First-principles data

| formula | symmetry | case | method | remark | result |
|---|---|---|---|---|---|
| Sr(BH₄)₂ (strontium tetrahydroborate) | Pbcn | hole carriers | HSE06+SOC | - | highest power factor over relaxation time (300 K) 7.6 ×10¹⁰ W/(m K² s); highest power factor over relaxation time (600 K) 16 ×10¹⁰ W/(m K² s); highest power factor over relaxation time (900 K) 20 ×10¹⁰ W/(m K² s) |
| Bi2Sn2Te5 | P-3m1 | holes | HSE06+SOC | - | highest power factor over relaxation time (300 K) 27 ×10¹⁰ W/(m K² s); highest power factor over relaxation time (600 K) 49 ×10¹⁰ W/(m K² s) |
| PtS₂ (platinum disulphide) | R3̄m | hole carriers | r²SCAN+SOC | The undoped crystal's own electrons and holes change the coefficient by 10 μV/K or more up to 10¹⁸ per cm³ at 900 K, and the second set's often at heavier doping and lower temperature too. Those values hang on the gap, and on giving electrons and holes the same relaxation time. r2SCAN usually makes a gap too narrow. HSE06 gives these bands a gap of 1.77 eV | highest power factor over relaxation time (300 K) 40 ×10¹⁰ W/(m K² s); highest power factor over relaxation time (600 K) 71 ×10¹⁰ W/(m K² s); highest power factor over relaxation time (900 K) 89 ×10¹⁰ W/(m K² s) |
| Cd₂MgSe₂S | Cmc2₁ | negative charge carriers (e⁻) | r²SCAN+SOC | - | highest power factor over relaxation time (300 K) 1.7 ×10¹⁰ W/(m K² s); highest power factor over relaxation time (600 K) 4.7 ×10¹⁰ W/(m K² s); highest power factor over relaxation time (900 K) 8.3 ×10¹⁰ W/(m K² s) |
| NbLi₅O₅ | C2/c | negative charge carriers (e⁻) | r²SCAN+SOC | - | highest power factor over relaxation time (300 K) 3.4 ×10¹⁰ W/(m K² s); highest power factor over relaxation time (600 K) 8.9 ×10¹⁰ W/(m K² s); highest power factor over relaxation time (900 K) 14 ×10¹⁰ W/(m K² s) |
| NbCu₃Te₃Se | R3m | hole carriers | r²SCAN+SOC | The undoped crystal's own electrons and holes change the coefficient by 10 μV/K or more up to 10¹⁸ per cm³ at 900 K, and the second set's often at heavier doping and lower temperature too. Those values hang on the gap, and on giving electrons and holes the same relaxation time. r2SCAN usually makes a gap too narrow. HSE06 gives these bands a gap of 1.40 eV | highest power factor over relaxation time (300 K) 6.8 ×10¹⁰ W/(m K² s); highest power factor over relaxation time (600 K) 21 ×10¹⁰ W/(m K² s); highest power factor over relaxation time (900 K) 35 ×10¹⁰ W/(m K² s) |
| CaRhIn4 | Pmma | holes | HSE06+SOC | - | highest power factor over relaxation time (300 K) 0.023 ×10¹⁰ W/(m K² s); highest power factor over relaxation time (600 K) 0.040 ×10¹⁰ W/(m K² s); highest power factor over relaxation time (900 K) 0.11 ×10¹⁰ W/(m K² s) |
| HfSr₂S₄ | Pbam | hole carriers | r²SCAN+SOC | - | highest power factor over relaxation time (300 K) 4.7 ×10¹⁰ W/(m K² s); highest power factor over relaxation time (600 K) 14 ×10¹⁰ W/(m K² s); highest power factor over relaxation time (900 K) 24 ×10¹⁰ W/(m K² s) |
| CoAs₂ (cobalt diarsenide) | Pnnm | hole carriers | HSE06+SOC | - | highest power factor over relaxation time (300 K) 0.012 ×10¹⁰ W/(m K² s); highest power factor over relaxation time (600 K) 0.0016 ×10¹⁰ W/(m K² s) |
| Al₂SrGe₂ | P3̄m1 | negative charge carriers (e⁻) | HSE06+SOC | - | highest power factor over relaxation time (300 K) 13 ×10¹⁰ W/(m K² s); highest power factor over relaxation time (600 K) 40 ×10¹⁰ W/(m K² s); highest power factor over relaxation time (900 K) 73 ×10¹⁰ W/(m K² s) |
| BiAlCdTe | R3m | hole carriers | r²SCAN+SOC | The undoped crystal's own electrons and holes change the coefficient by 10 μV/K or more up to 10¹⁸ per cm³ at 300 K, up to 10¹⁹ at 600 K and up to 10¹⁹ at 900 K, and the second set's often at heavier doping and lower temperature too. Those values, of which some even have their sign reversed, hang on the gap, and on giving electrons and holes the same relaxation time. r2SCAN can close a real gap. HSE06 gives these bands a gap of 0.08 eV | highest power factor over relaxation time (300 K) 3.1 ×10¹⁰ W/(m K² s); highest power factor over relaxation time (600 K) 9.7 ×10¹⁰ W/(m K² s); highest power factor over relaxation time (900 K) 18 ×10¹⁰ W/(m K² s) |
| Sn₂In₂O₇ | Fd3̄m | negative charge carriers (e⁻) | r²SCAN+SOC | - | highest power factor over relaxation time (300 K) 1.8 ×10¹⁰ W/(m K² s); highest power factor over relaxation time (600 K) 4.8 ×10¹⁰ W/(m K² s); highest power factor over relaxation time (900 K) 8.7 ×10¹⁰ W/(m K² s) |
| ZnTiO3 | R-3c | electrons | HSE06+SOC | - | highest power factor over relaxation time (300 K) 41 ×10¹⁰ W/(m K² s); highest power factor over relaxation time (600 K) 78 ×10¹⁰ W/(m K² s); highest power factor over relaxation time (900 K) 100 ×10¹⁰ W/(m K² s) |
| GaMgAg₂F₇ weberite | - | negative charge carriers (e⁻) | HSE06+SOC | - | highest power factor over relaxation time (300 K) 3.1 ×10¹⁰ W/(m K² s); highest power factor over relaxation time (600 K) 8.6 ×10¹⁰ W/(m K² s); highest power factor over relaxation time (900 K) 15 ×10¹⁰ W/(m K² s) |
| La₃SbO₃ | C2/m | negative charge carriers (e⁻) | r²SCAN+SOC | The undoped crystal's own electrons and holes change the coefficient by 10 μV/K or more up to 10¹⁹ per cm³ at 900 K, and the second set's often at heavier doping and lower temperature too. Those values, of which some even have their sign reversed, hang on the gap, and on giving electrons and holes the same relaxation time. r2SCAN usually makes a gap too narrow. HSE06 gives these bands a gap of 1.26 eV | highest power factor over relaxation time (300 K) 11 ×10¹⁰ W/(m K² s); highest power factor over relaxation time (600 K) 23 ×10¹⁰ W/(m K² s); highest power factor over relaxation time (900 K) 29 ×10¹⁰ W/(m K² s) |
| HgBeS2 | Pna21 | electrons | HSE06+SOC | - | highest power factor over relaxation time (300 K) 2.1 ×10¹⁰ W/(m K² s); highest power factor over relaxation time (600 K) 5.6 ×10¹⁰ W/(m K² s); highest power factor over relaxation time (900 K) 9.8 ×10¹⁰ W/(m K² s) |
| WO₂Cl₂ (tungstyl chloride) | Pmc2₁ | hole carriers | HSE06+SOC | - | highest power factor over relaxation time (300 K) 26 ×10¹⁰ W/(m K² s); highest power factor over relaxation time (600 K) 40 ×10¹⁰ W/(m K² s); highest power factor over relaxation time (900 K) 42 ×10¹⁰ W/(m K² s) |
| KBe2(BO3)F2 | R-3c | electrons | HSE06+SOC | - | highest power factor over relaxation time (300 K) 3.2 ×10¹⁰ W/(m K² s); highest power factor over relaxation time (600 K) 9.6 ×10¹⁰ W/(m K² s); highest power factor over relaxation time (900 K) 18 ×10¹⁰ W/(m K² s) |
| SbTeI (antimony telluride iodide) | C2/m | hole carriers | HSE06+SOC | - | highest power factor over relaxation time (300 K) 6.6 ×10¹⁰ W/(m K² s); highest power factor over relaxation time (600 K) 21 ×10¹⁰ W/(m K² s); highest power factor over relaxation time (900 K) 40 ×10¹⁰ W/(m K² s) |
| Al₂TeO₆ | P4₂/mnm | hole carriers | HSE06+SOC | - | highest power factor over relaxation time (300 K) 4.7 ×10¹⁰ W/(m K² s); highest power factor over relaxation time (600 K) 13 ×10¹⁰ W/(m K² s); highest power factor over relaxation time (900 K) 22 ×10¹⁰ W/(m K² s) |
| DyCsS₂ | R3̄m | hole carriers | HSE06 | - | highest power factor over relaxation time (300 K) 11 ×10¹⁰ W/(m K² s); highest power factor over relaxation time (600 K) 34 ×10¹⁰ W/(m K² s); highest power factor over relaxation time (900 K) 59 ×10¹⁰ W/(m K² s) |
| InScSr₂S₅ | Cmc2₁ | hole carriers | HSE06+SOC | - | highest power factor over relaxation time (600 K) 12 ×10¹⁰ W/(m K² s); highest power factor over relaxation time (900 K) 20 ×10¹⁰ W/(m K² s) |
| PbTi4(PO4)6 | R-3 | electrons | HSE06+SOC | The electrons are so heavy that they may hop rather than move in bands, which the calculation assumes | highest power factor over relaxation time (300 K) 2.9 ×10¹⁰ W/(m K² s); highest power factor over relaxation time (600 K) 4.0 ×10¹⁰ W/(m K² s); highest power factor over relaxation time (900 K) 4.1 ×10¹⁰ W/(m K² s) |
| Ba₂Si (dibarium silicide) | Pnma | negative charge carriers (e⁻) | r²SCAN+SOC | The undoped crystal's own electrons and holes change the coefficient by 10 μV/K or more up to 10¹⁸ per cm³ at 300 K, up to 10¹⁹ at 600 K and up to 10²⁰ at 900 K, and the second set's often at heavier doping and lower temperature too. Those values hang on the gap, and on giving electrons and holes the same relaxation time. r2SCAN usually makes a gap too narrow. HSE06 gives these bands a gap of 0.32 eV | highest power factor over relaxation time (300 K) 2.2 ×10¹⁰ W/(m K² s) |
| Ca2AlTaO6 | P21/c | holes | r²SCAN+SOC | - | highest power factor over relaxation time (300 K) 26 ×10¹⁰ W/(m K² s); highest power factor over relaxation time (600 K) 38 ×10¹⁰ W/(m K² s); highest power factor over relaxation time (900 K) 41 ×10¹⁰ W/(m K² s) |
| Ag₃YP₂S₈ | C2/c | hole carriers | HSE06+SOC | - | highest power factor over relaxation time (300 K) 7.6 ×10¹⁰ W/(m K² s); highest power factor over relaxation time (600 K) 9.8 ×10¹⁰ W/(m K² s); highest power factor over relaxation time (900 K) 13 ×10¹⁰ W/(m K² s) |
| Sn₂CsCl₅ | I4/mcm | negative charge carriers (e⁻) | HSE06+SOC | - | highest power factor over relaxation time (with a coefficient of at least 100 microvolt per K, 300 K) 7.7 ×10¹⁰ W/(m K² s) |
| Dy₂O₂(SO₄) (dysprosium oxysulfate) | C2/c | negative charge carriers (e⁻) | HSE06 | - | highest power factor over relaxation time (300 K) 5.1 ×10¹⁰ W/(m K² s); highest power factor over relaxation time (600 K) 14 ×10¹⁰ W/(m K² s); highest power factor over relaxation time (900 K) 21 ×10¹⁰ W/(m K² s) |
| Mo₃RbSe₃ | P6₃/m | negative charge carriers (e⁻) | HSE06+SOC | - | highest power factor over relaxation time (600 K) 9.9 ×10¹⁰ W/(m K² s); highest power factor over relaxation time (900 K) 10 ×10¹⁰ W/(m K² s) |
| SiAs₄Se₈ | F4̄3m | hole carriers | r²SCAN+SOC | The undoped crystal's own electrons and holes change the coefficient by 10 μV/K or more up to 10¹⁸ per cm³ at 600 K and up to 10¹⁹ at 900 K, and the second set's often at heavier doping and lower temperature too. Those values, of which some even have their sign reversed, hang on the gap, and on giving electrons and holes the same relaxation time. r2SCAN usually makes a gap too narrow. HSE06 gives these bands a gap of 0.98 eV | highest power factor over relaxation time (300 K) 24 ×10¹⁰ W/(m K² s); highest power factor over relaxation time (600 K) 51 ×10¹⁰ W/(m K² s); highest power factor over relaxation time (900 K) 70 ×10¹⁰ W/(m K² s) |
| GaSiO₃ | P3̄1m | negative charge carriers (e⁻) | HSE06+SOC | - | highest power factor over relaxation time (with a coefficient of at least 100 microvolt per K, 300 K) 2.6 ×10¹⁰ W/(m K² s); highest power factor over relaxation time (with a coefficient of at least 100 microvolt per K, 600 K) 27 ×10¹⁰ W/(m K² s) |
| GeSi₂As₃ | C2/m | negative charge carriers (e⁻) | HSE06+SOC | - | highest power factor over relaxation time (300 K) 9.3 ×10¹⁰ W/(m K² s); highest power factor over relaxation time (600 K) 25 ×10¹⁰ W/(m K² s); highest power factor over relaxation time (900 K) 49 ×10¹⁰ W/(m K² s) |